[LDA] FeSi-type PdAl: unit cell volume = 111.2 Å³, number of atoms in the cell = 8
[r2SCAN+rVV10] Ni2PdBr6 (P-31m): unit cell volume (Z = 1) = 215.1 Å³, volume per atom = 23.90 Å³
[PBEsol] PbCdSn2Se4 (P2): unit cell volume (Z = 2) = 414.0 Å³, volume per atom = 25.87 Å³
[r2SCAN+U] CsRb2MoO5 (I4/mcm): unit cell volume = 771.8 Å³, number of formula units Z = 4, volume per atom = 21.44 Å³
[LDA] LaIr2Al3 (P6/mmm): unit cell volume = 104.5 Å³, number of atoms in the cell = 6
[MACE-MPA-0+D3(BJ) (machine-learned potential)] MgCd3Se2Te2 (Pm): unit cell volume = 251.8 Å³, number of formula units Z = 1
[r²SCAN] PrYMg6 (R-3m): unit cell volume (hexagonal axes, Z = 3) = 601.2 Å³
[PET-OMat-S (machine-learned potential)] In2GaAl2Sb5 (R3m): unit cell volume (hexagonal axes) = 979.5 Å³, number of formula units Z = 3, volume per atom = 32.65 Å³
[HSE06] K2TiWN4 (I-4): unit cell volume (16 atoms) = 278.8 Å³
[r2SCAN+U] Mn3O2(OH)2 (I213): unit cell volume = 428.8 Å³, number of formula units Z = 4
[r²SCAN] hexagonal perovskite BaLa4Ti4O15: unit cell volume = 595.7 Å³, number of atoms in the cell = 48, volume per atom = 12.41 Å³
[PBE] matlockite-type YOCl: unit cell volume = 103.2 Å³, number of formula units Z = 2